AgAuHfIn [No. 216] / r²SCAN / unit-cell volume (16 atoms) 304.2 Å³
Cl2Cr3F6K2 [No. 14] / r2SCAN+U / unit-cell volume (Z = 2) 459.2 Å³
ordered chalcopyrite P2SnZn / optB86b-vdW / unit-cell volume (16 atoms) 364.5 Å³
La5NO2Se4 [No. 12] / r²SCAN / unit-cell volume (Z = 4) 1146 Å³
GeS4Zn2 [No. 121] / r2SCAN+rVV10 / unit-cell volume 291.5 Å³ / number of atoms in the cell 14 / volume per atom 20.82 Å³
SrAg2O2 [P-3m1] / SevenNet-0 (machine-learned potential) / unit-cell volume 84.77 Å³ / number of atoms in the cell 5 / volume per atom 16.95 Å³
AlBGaP3 [No. 8] / rev-vdW-DF2 / unit-cell volume 406.2 Å³ / number of formula units Z 4
PbSn3S4 [R-3m] / LDA / unit-cell volume (hexagonal axes) 566.4 Å³ / number of atoms in the cell 24
CoFe2Pd5 [No. 123] / PBEsol / unit-cell volume 108.1 Å³ / number of atoms in the cell 8
AuGeNbO5 [P3] / r²SCAN / unit-cell volume 859.0 Å³ / number of atoms in the cell 72
Pb4SnTe5 [No. 139] / PET-OMAD-S (machine-learned potential) / unit-cell volume (Z = 2) 659.5 Å³
CSe2TaTi [No. 156] / rev-vdW-DF2 / unit-cell volume (Z = 1) 84.00 Å³
Ge7Ir2Si2V2 [No. 44] / HSE06 / unit-cell volume 1012 Å³ / number of atoms in the cell 52
Ga2IrMn2Ni3 [No. 115] / PET-OMat-S (machine-learned potential) / unit-cell volume 101.0 Å³ / number of formula units Z 1
Pt2CdSe3 [P-3m1] / PBEsol / unit-cell volume (Z = 2) 245.6 Å³
Ge2SbScSe5 [No. 156] / rev-vdW-DF2 / unit-cell volume 217.2 Å³ / number of formula units Z 1